Simulation summary

crystal; symmetry; system; theory; isomer shift of ¹¹⁹Sn [mm/s]
ErAgSn; P63mc; element: Sn; r2SCAN+rVV10, calibrated; 1.66